{"formula": "Cu3(SeO3)2Cl2", "sg": "C2/m", "xc": "r2SCAN+rVV10 shifted to the HSE06 gap", "real part of the refractive index at 589 nm with the electric field 55° off the a axis": 1.84, "refractive index at 34° from [001] at a wavelength of 589 nm": 2.19, "refractive index for 589 nm light polarised parallel to the b-axis": 2.24}
{"formula": "Cu3Ni(OH)6Br2", "sg": "R-3m", "xc": "r2SCAN+U shifted to the HSE06 gap", "n(E ⊥ c) at 589 nm": 1.97, "index of refraction along c at a wavelength of 589 nm": 1.88}